formula	symmetry	system	method	median mean free path Λ of thermal energy carriers [nm]	κ-weighted median phonon speed [km s⁻¹]	median heat-carrier lifetime [ps]
orthorhombic CuTaS₃	No. 62	600 K	r²SCAN	45	2.2	21
benitoite-type BaSi₄O₉	-	300 K	r²SCAN	7.2	3.1	2.6
Ca3Mg2Fe(CO3)6	P-1	at 300 K	r2SCAN+U	19	3.4	4.6
orthorhombic chromium disilicide	No. 70	300 K	r²SCAN	26	4.5	6.8
trigonal PdZrF₆	No. 163	300 K	r²SCAN	15	1.9	7.6
monoclinic Fe₂Ge₃O₈	No. 12	300 K	r2SCAN+U	84	3.9	17
cubic Mn₂Pt₂O₇	No. 227	600 K	r2SCAN+U	18	3.4	4.2
ω-hafnium	-	600 K	r²SCAN	13	2.0	6.7
NaBa3PaO6	R-3c	at 300 K	r²SCAN	25	2.2	9.9
orthorhombic SrDy₂O₄	No. 62	300 K	r²SCAN	25	2.6	8.6
wurtsalt ZnZrN₂	-	600 K	r²SCAN	7.8	3.3	1.7
trigonal barium nickel tantalate	No. 164	600 K	r2SCAN+U	11	2.7	4.3
Sr2Zn2Sb2O	P63/mmc	at 300 K	r²SCAN	16	1.8	9.8
trigonal NiSnTeO₆	No. 163	600 K	r2SCAN+U	54	3.7	11
rhombohedral LaMg₃Sb₃	No. 148	300 K	r2SCAN+rVV10	75	2.2	35
tetragonal ScZrMoO₆	No. 102	300 K	r2SCAN+U	12	3.7	3.1